{"formula": "TaZr2S5Se", "sg": "P3m1", "xc": "r2SCAN+D3(BJ)", "remark": "without LO-TO splitting", "highest-frequency Γ mode without LO–TO splitting [cm-1]": 389}
{"formula": "rhombohedral CoF₃ (cobaltic fluoride)", "sg": "R3̄c", "xc": "PBEsol+SOC", "net magnetic moment μ [μB per atom]": 0.7}